Calculations on CuMg<sub>4</sub>Ni<sub>3</sub> (space group C2/m) with PBEsol yield a volume of the unit cell of 223.6 Å³, a number of atoms in the cell of 16 and a volume per atom of 13.98 Å³.

Calculations on Mg<sub>3</sub>SSe<sub>2</sub> (space group Immm) with PBEsol+D3(BJ) yield a conventional cell volume (Z = 2) of 227.0 Å³ and a volume per atom of 18.91 Å³.

Calculations on Au<sub>6</sub>CaLi<sub>2</sub>Mg<sub>3</sub> (space group Cmmm) with MACE-MPA-0 (machine-learned potential) yield a volume of the conventional unit cell of 447.6 Å³ and a number of formula units Z of 2.

With r2SCAN, we obtain for BaMg2F6 (space group P4/mmm) a volume of the conventional unit cell (9 atoms) of 129.8 Å³.

Calculations on F<sub>4</sub>HP (space group P2<sub>1</sub>/c) with r²SCAN+rVV10 yield a unit cell volume of 282.5 Å³, a number of atoms in the cell of 24 and a volume per atom of 11.77 Å³.

With vdW-DF-C09, we obtain for CaC12 (space group P6/mmm) a conventional cell volume of 121.2 Å³ and a number of formula units Z of 1.

Calculations on TaVSi2AsP (space group P4mm) with r2SCAN yield a cell volume of 88.17 Å³ and a number of formula units Z of 1.

Calculations on GaO<sub>6</sub>Sc<sub>3</sub> (space group R3) with PBEsol yield a conventional cell volume (hexagonal axes, 30 atoms) of 331.6 Å³ and a volume per atom of 11.05 Å³.

Calculations on PtSbTe (space group P2<sub>1</sub>3) with r²SCAN+rVV10 yield a unit cell volume of 285.1 Å³ and a number of atoms in the cell of 12.

With PBEsol, we obtain for B1 ScSe a unit cell volume of 157.5 Å³, a number of formula units Z of 4 and a volume per atom of 19.69 Å³.

With r2SCAN, we obtain for Co<sub>6</sub>Ge<sub>6</sub>Ti (space group P6/mmm) a unit cell volume of 163.8 Å³ and a number of atoms in the cell of 13.

Calculations on Cu<sub>6</sub>Se<sub>8</sub>SnW (space group F-43m) with r2SCAN yield a unit-cell volume (64 atoms) of 1441 Å³.